First-principles data

With r2SCAN meta-GGA, we obtain for Ni3Zn2In (P4/mmm) a reflection dip wavelength λ_dip of 420 nm and a reflectivity at the dip wavelength of 30 %.

Calculations on orthorhombic HfTaMn (Imma) with r2SCAN meta-GGA yield a shear elastic modulus of 64 GPa and a Young's modulus (Y) of 164 GPa.

Calculations on tetragonal BaSrMg2 (P4/mmm) with r2SCAN meta-GGA yield a ρλ along the worst axis of 26.9 ×10⁻¹⁶ Ω m².

With r2SCAN meta-GGA, we obtain for trigonal InGeRuO6 (P312) a ΔEf of -1.54 eV atom⁻¹.

Calculations on orthorhombic Ta3B4 (Immm) with r2SCAN+rVV10 yield an electronic DOS in a window of about ±0.2 eV centered on the Fermi energy of 0.250 states/eV per atom.

Calculations on cubic Y3ScO6 (Ia-3) with HSE06 hybrid DFT yield a calculated band-gap energy of 5.37 eV.

With r2SCAN meta-GGA, we obtain for the rhombohedral AgCrS2 (10-14) surface (R3m) (remark: may be polar) a surface energy σ of 0.59 J/m2.

Calculations on monoclinic Fr3TlCl4 (P2/c) with r2SCAN+rVV10 yield an E_hull of 58 meV atom⁻¹, a crystallographic density Dx of 5.15 g cm⁻³ and a formation enthalpy with spin-orbit coupling of -1.924 eV atom⁻¹.

Calculations on cubic MgZn7 (Fm-3m) with r2SCAN meta-GGA yield an average Mg Bader charge of 1.57 e and an average Zn Bader charge of -0.22 e.

Calculations on trigonal Ba3CeFe2O8 (P-3m1) with r2SCAN+U yield a ⟨V_Bader⟩(Ba) of 24.8 Å³, a ⟨V_Bader⟩(Ce) of 14.9 Å³, a ⟨V_Bader⟩(Fe) of 9.7 Å³ and a ⟨V_Bader⟩(O) of 16.1 Å³.

Calculations on IrIn3Sn (C2/m) with r2SCAN meta-GGA yield a bare Drude plasma energy of 4.60 eV, a lowest principal unscreened plasma frequency of 3.72 eV, an energy of the lowest plasmon mode of 12.29 eV, a −ε1/ε2 at 633 nm of 0.33, a solar absorptance αs (opaque) of 35 % and a VLT (10 nm film) of 24 %.

Calculations on Li2Fe(SO4)2 (P21/c) with r2SCAN+U yield a net magnetic moment μ of 0.00 μB/atom.

With r2SCAN+rVV10 with HSE06 band edges, we obtain for the sulfur vacancy in hexagonal WMo3Se2S6 (P-6m2) (2g (0, 0, 0.31), in the defect's most favourable growth limit) a defect formation energy with EF halfway between the VBM and CBM of 1.80 eV.

With r2SCAN meta-GGA, we obtain for a neutral indium antisite on the aluminum site in orthorhombic Y5InAl2 (Fmmm) (supercell of 32 atoms) an average outward breathing displacement of the defect's nearest neighbours of 0.051 Å and a greatest distance moved by any host atom of 0.072 Å.

Calculations on Rb2PaNp2Se6 (C2/m) with r2SCAN+rVV10 yield a Pa atomic magnetic moment μ(Pa) of 1.01 μ_B and a Np atomic magnetic moment μ(Np) of 3.73 μ_B.

Calculations on trigonal Ca2Ga2O2Se3 (P-3m1) (at T = 300 K) with r2SCAN+rVV10 yield a κ-weighted median phonon group velocity for transport along the least conductive direction of 1.1 km s⁻¹ and a τ_median of heat carriers along the axis of smallest κ of 85 ps.

With r2SCAN+U, we obtain for Ba7Fe(BO3)6 (R-3) a Ba 5d partial density of states at the Fermi level per eV per Ba atom of 0.044, a Fe 3d partial density of states at the Fermi level per eV per Fe atom of 0.29, a B 2p partial density of states at the Fermi level per eV per B atom of 0.003 and an O 2p partial density of states at the Fermi level per eV per O atom of 0.62.

With HSE06 hybrid DFT, we obtain for tetragonal Ti2CrMo (P4/mmm) (at the lattice parameters of V2CrMo) a net magnetic moment μ of 0.69 μB/atom.

Calculations on holes in cubic Ga8As7P (F-43m) with r2SCAN + spin-orbit coupling yield a largest ratio of power factor to scattering time at 300 K with a thermopower of at least 100 μV/K in magnitude of 6.4 ×10¹⁰ W/(m K² s) and a largest ratio of power factor to scattering time at 600 K with a thermopower of at least 100 μV/K in magnitude of 30 ×10¹⁰ W/(m K² s).

Calculations on rhombohedral Ce3Y5N8 (R-3m) with r2SCAN meta-GGA yield a ⟨V_Bader⟩(Ce) of 17.4 Å³, a ⟨V_Bader⟩(Y) of 13.4 Å³ and a ⟨V_Bader⟩(N) of 15.7 Å³.

Calculations on Ca2Pt7GaSi3 (I-4m2) with r2SCAN meta-GGA yield an ε″ (interband, 0.5 eV) of 31, an ε″ (interband, 0.75 eV) of 29, an ε″ (interband, 1 eV) of 34, an ε″ (interband, 1.25 eV) of 30, an ε″ (interband, 1.5 eV) of 29 and an ε″ (interband, 2 eV) of 26.

With r2SCAN with HSE06 band edges, we obtain for a nitrogen antisite on the zinc site in cubic Zn4P6ON12 (I-43m) (at the chemical potentials of the host's decomposition phases) a defect formation energy ΔHD,q (q = +3, EF = EV) of 5.57 eV, a defect formation energy ΔHD,q (q = +2, EF = EV) of 5.21 eV, a defect formation energy ΔHD,q (q = +1, EF = EV) of 6.00 eV, a defect formation energy ΔHD,q (q = 0, EF = EV) of 7.24 eV, a defect formation energy ΔHD,q (q = -1, EF = EV) of 9.26 eV and a defect formation energy ΔHD,q (q = -2, EF = EV) of 12.80 eV.

With r2SCAN + spin-orbit coupling, we obtain for RbAgCeF6 (P312) a r2SCAN+SOC band gap of 1.03 eV.

Calculations on orthorhombic Cs2CrSe3 (Cmcm) with HSE06 hybrid DFT yield a calculated bandgap Eg for a single spin orientation of 2.72 eV.